Calculated properties

Crystal; Symmetry; Method; Remark; Result
CuScSr2O6; Fm-3m; SevenNet-0 (machine-learned potential); -; unit cell volume (40 atoms) 502.2 Å³
C14H24N2NiO15P4; C2/c; r2SCAN+rVV10; -; "unit cell volume 2199 Å³; number of atoms in the cell 240; volume per atom 9.161 Å³"
Zn5Pd6Y; Cmmm; r2SCAN; -; unit cell volume (Z = 2) 362.4 Å³
ScSH; P-6m2; PBE0; -; "unit cell volume 37.04 Å³; number of formula units Z 1"
UBi2; P4/nmm; r2SCAN; not the ground state; "unit cell volume 185.9 Å³; number of formula units Z 2"
Ti2ZrHfO8; P-4m2; MACE-MPA-0 (machine-learned potential); -; unit cell volume (12 atoms) 158.6 Å³
HeSc2Hf3N6; C2/m; r2SCAN; -; "unit cell volume (Z = 2) 279.6 Å³; volume per atom 11.65 Å³"
ZrSrN2; R-3m; r2SCAN+rVV10; -; "unit cell volume (hexagonal axes, 12 atoms) 173.5 Å³; volume per atom 14.46 Å³"
InGaPAs; Pmm2; HSE06; -; "unit cell volume (4 atoms) 96.86 Å³; volume per atom 24.22 Å³"
Pb10TeSSe8; P-1; PET-OMAD-S (machine-learned potential); -; "unit cell volume 572.8 Å³; number of atoms in the cell 20"
AuIn2Sb3; Imm2; PET-OMAD-S (machine-learned potential); -; "unit cell volume 388.0 Å³; number of atoms in the cell 12; volume per atom 32.34 Å³"
TiO2; P42/nmc; optB88-vdW; -; "unit cell volume 60.21 Å³; number of formula units Z 2; volume per atom 10.04 Å³"
SnPd4Sb3; Imm2; r2SCAN; -; "unit cell volume 326.9 Å³; number of formula units Z 2"
Y4CaSrO8; F-43m; MACE-MPA-0 (machine-learned potential); -; unit cell volume (56 atoms) 935.6 Å³
W7Hf; Im-3m; PBEsol; -; "unit cell volume 257.3 Å³; number of formula units Z 2; volume per atom 16.08 Å³"
PdLa4Ge3; Pmm2; r2SCAN; -; unit cell volume (Z = 1) 216.0 Å³